Al₂AuAgO₄ (space group P6̄m2) was studied in DFT (r2SCAN), where its highest mode slope equals 4.6 cm-1/GPa, its highest mode Gruneisen parameter equals 1.04, its least Gruneisen parameter of modes from 50 cm-1 equals -2.9 and its bulk modulus equals 181 GPa.
Within DFT (r2SCAN), Na2Ga2GeS6 (space group Fdd2) is found to have an elastic constant (C44) of 2.7 GPa, an elastic constant (C55) of 17.3 GPa and an elastic constant (C66) of 12.3 GPa.
Within HSE06+SOC, n-type carriers in Cu₂BaSiTe₄ (space group I222) is found to have a Seebeck coefficient at 600 K (doping 1e+18 per cm³) of -432 μV/K, a Seebeck coefficient at 600 K (doping 1e+19 per cm³) of -242 μV/K and a Seebeck coefficient at 600 K (doping 1e+20 per cm³) of -86 μV/K.
Pd₄Ti₂ZrSb₄ (space group I4̄2m) was studied in DFT (r2SCAN), where its bulk over shear modulus equals 2.75, its longitudinal sound speed equals 4.72 km/s, its transverse sound speed equals 2.34 km/s, its mean sound speed equals 2.62 km/s, its Debye temperature equals 279 K and its minimum lattice thermal conductivity equals 0.67 W/(m K).
HfMnCu₂S₄ (space group I4̄2m) was studied in DFT (r2SCAN), where its field gradient Vzz (Cu) equals -0.67 ×10²¹ V/m², its field gradient's asymmetry (Cu) equals 0.02, its quadrupole coupling size (Cu) equals 3.56 MHz, its highest NQR line (Cu) equals 1.78 MHz, its field gradient Vzz (Mn) equals 0.82 ×10²¹ V/m² and its field gradient's asymmetry (Mn) equals 0.01.
Within DFT (r2SCAN), Al₄GeO₄ (space group Cmc2₁) is found to have a mean electron effective mass of 0.32 m_e.
Cl on S's site in 2H-WS2 (space group P63/mmc) was studied in hybrid DFT (HSE06), where its net spin moment (charge +1) equals 0 μB and its net spin moment (charge 0) equals 1 μB.
α-Al₂O₃ (space group R3̄c) (r2SCAN-optimized structure) was studied in QSGW with the vertex, where its computed band gap equals 10.3 eV. Experiment gives it a band gap of 8.8 eV (α, 300 K).
Nb4GaB (space group P4/mcc) was studied in DFT (r2SCAN), where its resistivity times mean free path along worst axis equals 18.6 ×10⁻¹⁶ Ω m².
Zn₂VO₇P (space group Cm) was studied in DFT (r2SCAN), where its elastic constant (C11) equals 147 GPa, its elastic constant (C12) equals 93.2 GPa, its elastic constant (C13) equals 108 GPa, its elastic constant (C22) equals 191 GPa, its elastic constant (C23) equals 120 GPa and its elastic constant (C33) equals 212 GPa.
Positive charge carriers (holes) in Rb₃SiF₇ (space group P4/mbm) was studied in r2SCAN+SOC (remark: The holes are so heavy that they may hop rather than move in bands, which the calculation assumes), where its Seebeck coefficient at 600 K (doping 1e+18 per cm³) equals 862 μV/K, its Seebeck coefficient at 600 K (doping 1e+19 per cm³) equals 664 μV/K, its Seebeck coefficient at 600 K (doping 1e+20 per cm³) equals 465 μV/K and its Seebeck coefficient at 600 K (doping 1e+21 per cm³) equals 265 μV/K.
Bi₄Zn₂Ba₃ (space group C2/m) was studied in r2SCAN+rVV10, where its bulk modulus equals 33 GPa.